DFT results

- Ni3Cu5Pt6Co2 (space group C2): r2SCAN meta-GGA unit cell volume (Z = 2) 411.5 Å³
- RhSn2 (space group Fm-3m): HSE06 hybrid DFT unit cell volume (Z = 4) 252.4 Å³
- Sn2Ni2Ba (space group C2/m): r2SCAN meta-GGA unit cell volume (Z = 2) 233.3 Å³, volume per atom 23.33 Å³
- rock-salt BaSe (space group Fm-3m): RPBE unit cell volume (8 atoms) 307.4 Å³
- InGaAlAs3 (space group P3m1): SevenNet-0 (machine-learned potential) unit cell volume (Z = 1) 153.4 Å³, volume per atom 25.57 Å³
- CoAlPb (space group Pnma): PET-OMat-S (machine-learned potential) unit cell volume (12 atoms) 215.8 Å³
- Na4K4SOSe2 (space group I4mm): MACE-MPA-0 (machine-learned potential) unit cell volume (24 atoms) 630.8 Å³
- wurtzite InAs (space group P63mc): LAK unit cell volume 120.0 Å³, number of atoms in the cell 4
- MnLiAs (space group P4/nmm): SevenNet-l3i5 (machine-learned potential) unit cell volume (6 atoms) 88.29 Å³
- Al2GaP3 (space group P3m1): GFN1-xTB (tight binding) unit cell volume 130.6 Å³, number of formula units Z 1, volume per atom 21.76 Å³
- MnCrNb2 (space group Fm-3m): SCAN+rVV10 unit cell volume 228.2 Å³, number of formula units Z 4, volume per atom 14.26 Å³
- SnRb2F6 (space group P-3m1): SevenNet-0 (machine-learned potential) unit cell volume 164.4 Å³, number of formula units Z 1
- Ag2Se (space group P4/nmm): r²SCAN+D4 unit cell volume (6 atoms) 141.2 Å³, volume per atom 23.53 Å³
- ZnW6SiS6 (space group P-6): DFT (PBE) unit cell volume (Z = 1) 249.2 Å³
- Tl3Ca (space group Pm-3m): PET-OMAD-S (machine-learned potential) unit cell volume 107.9 Å³, number of formula units Z 1, volume per atom 26.99 Å³
- Al8Cu2RuCo (space group I4/mmm): MACE-MPA-0 (machine-learned potential) unit cell volume 385.3 Å³, number of atoms in the cell 24, volume per atom 16.05 Å³